compound; symmetry; measured; functional; result
Cr₁₆SiC₄; C2/m; -; r2SCAN; "energy above hull 102 meV/atom; cohesive energy 4.26 eV/atom; states at Fermi level 0.58 per eV per atom; unenhanced Sommerfeld coefficient 29.0 mJ/(mol K²); density 6.66 g/cm³"
KPb₄O₈; Cm; -; r2SCAN; "energy above hull 20 meV/atom; cohesive energy 3.78 eV/atom; states at Fermi level 0.11 per eV per atom; unenhanced Sommerfeld coefficient 3.4 mJ/(mol K²); density 7.79 g/cm³; formation energy with spin-orbit coupling -1.022 eV/atom"
Fe₈Cu; I4/mmm; -; r2SCAN; "energy above hull 40 meV/atom; cohesive energy 4.54 eV/atom; states at Fermi level 0.77 per eV per atom; unenhanced Sommerfeld coefficient 16.20 mJ/(mol K²); density 8.00 g/cm³"
CuV2S4; Fd-3m; density = 4.12 g/cm³ (spinel, X-ray density); r2SCAN; "energy above hull 20 meV/atom; cohesive energy 4.58 eV/atom; states at Fermi level 0.53 per eV per atom; unenhanced Sommerfeld coefficient 8.75 mJ/(mol K²); density 4.07 g/cm³"
MgPt₄Zn₈; I4/mmm; -; r2SCAN; "energy above hull 86 meV/atom; cohesive energy 3.23 eV/atom; states at Fermi level 0.31 per eV per atom; unenhanced Sommerfeld coefficient 9.6 mJ/(mol K²); density 10.82 g/cm³; formation energy with spin-orbit coupling -0.426 eV/atom"
ordered LaTe₀.₂S₀.₈; Immm; -; r²SCAN+rVV10; "energy above hull 53 meV/atom; cohesive energy 5.88 eV/atom; states at Fermi level 0.57 per eV per atom; unenhanced Sommerfeld coefficient 2.66 mJ/(mol K²); density 5.86 g/cm³; formation energy with spin-orbit coupling -2.287 eV/atom"
SnP₁₅; P1̄; -; r²SCAN+rVV10; "energy above hull 58 meV/atom; cohesive energy 3.50 eV/atom; states at Fermi level 0.12 per eV per atom; unenhanced Sommerfeld coefficient 4.6 mJ/(mol K²); density 2.84 g/cm³; formation energy with spin-orbit coupling 0.047 eV/atom"
MnTa₃S₆; P6₃22; -; r2SCAN; "energy above hull 0.0 meV/atom; cohesive energy 5.76 eV/atom; states at Fermi level 0.27 per eV per atom; unenhanced Sommerfeld coefficient 6.5 mJ/(mol K²); density 7.16 g/cm³; formation energy with spin-orbit coupling -1.270 eV/atom"